{"formula": "ScKTe2", "sg": "P-3m1", "case": "at the lattice parameters of ScAgTe2", "xc": "GGA-PBEsol", "remark": "doubtful", "⟨ε∞⟩": 10.61, "mean long-wavelength refractive index": 3.257}
{"formula": "CaCdBr2", "sg": "R-3m", "xc": "LDA", "⟨ε∞⟩": 5.151, "mean long-wavelength refractive index": 2.270, "refractive index difference ne − no": -0.376}